Task: estimate the PET-OMat-S (machine-learned potential) result for Mn1 Na2 S2 (Ibam, orthorhombic) (on the lattice of Na2CoS2).
Answer: Hill shear modulus 13.83 GPa, E_Hill 35.47 GPa, νH 0.283, polycrystalline longitudinal sound velocity 4.069 km/s, polycrystalline shear wave velocity 2.240 km/s and θD from the mean sound velocity 274.3 K

Q: What does Boltzmann equation in r²SCAN give for Li2TiF6 (P42/mnm)?
A: The relative coherence contribution to the lattice thermal conductivity at 300 K (BTE, r2SCAN) is 21.06 %, the lattice thermal conductivity anisotropy ratio κ_max/κ_min at 300 K (BTE, r2SCAN) is 1.42, the minimum principal component of κph(300 K) from the BTE at the r²SCAN level is 2.16 W m-1 K-1, the ⟨Γ/ω⟩ (phonon BTE, r2SCAN, 300 K) is 6.50 %, the lattice thermal conductivity (κxx + κyy + κzz)/3 at 300 K (r2SCAN, BTE) is 2.77 W m-1 K-1 and the direction-averaged κL (r2SCAN, 300 K, 20 nm grains) is 2.12 W m-1 K-1.

Task: estimate the r²SCAN+rVV10 result for NdHg(110) [Pm-3m] on top of Cu2GeS3(010) [Cc].
Answer: shortest interfacial contact distance 2.84 Å and interface dipole -1.33 eV

Q: What does r2SCAN give for Cr1 Ga1 Se3 (Pnma, orthorhombic) (at 300 K)?
A: The κL ∥ a (within one 100 nm grain) is 1.9 W m-1 K-1, the κL ∥ b (within one 100 nm grain) is 10 W m-1 K-1 and the lattice thermal conductivity along the c axis within a single 100 nm grain is 2.2 W m-1 K-1.

Q: What does r²SCAN+D3(BJ) give for As1 Au1 S2 (Cm, monoclinic)?
A: The ⟨d⟩ from the As site to its 4 NNs is 2.315 Å.

Task: estimate the PBEsol result for As1 B2 Ga2 N3 (Cm, monoclinic).
Answer: lowest q = 0 optical phonon frequency ν_opt (minus sign if imaginary) -205.4 cm-1

Q: What does r²SCAN with HSE06 band edges give for a Ba vacancy defect in ordered Ba0.5Sr0.5O (R-3m, rhombohedral)?
A: The (1-/2-) double acceptor level above the valence band is 0.97 eV and the (1-/2-) double acceptor level below the conduction band is 3.03 eV.

Task: estimate the HSE06 result for Sn vacancy in Zn2SnSiAs4 (I-4) (remark: further charges may be stable).
Answer: (2+/1+) double donor level above the valence band 0.39 eV, (2+/1+) double donor level below the conduction band 0.97 eV, (1+/0) donor level above the valence band 0.50 eV, (1+/0) donor level below the conduction band 0.86 eV, (0/3-) transition level above the valence band 1.17 eV and (0/3-) transition level below the conduction band 0.20 eV

Q: What does HSE12 give for C7H6ClNO4S (P-1, triclinic) (-1.5% uniaxial strain along [001], other dimensions held)?
A: The calculated bandgap is 3.98 eV.

Q: What does HSE06 give for O24 Tc5 V5 (C2, monoclinic)?
A: The calculated bandgap is 1.53 eV.

Task: estimate the r2SCAN result for Co1 Ga3 Y1 (Pnma, orthorhombic).
Answer: occupation n_4p per Ga atom 2.2 and centre of gravity of the occupied Ga 4p states with respect to the Fermi energy -3.35 eV

Task: estimate the r2SCAN result for Ca4Rh7P6 (Im-3m).
Answer: ε1 at 633 nm 7.1 and optical dielectric constant (imaginary part, 633 nm) 21

Task: estimate the HSE06 result for Br6 K1 Rb1 Tc1 (P-31c, trigonal).
Answer: calculated bandgap 2.86 eV

Q: What does PBEsol give for C2 Sc2 Ta1 (C2/c, monoclinic)?
A: The θD from the mean sound velocity is 548.4 K.

Q: What does rVV10 give for monoclinic SiAs (C2/m) (at 6 GPa)?
A: The lowest q = 0 optical phonon frequency ν_opt (minus sign if imaginary) is 66.87 cm-1.

Task: estimate the r²SCAN and HSE06 result for Ba2 Cr1 Nb1 S6 (C2/m, monoclinic).
Answer: total (electronic + ionic) dielectric constant 44.1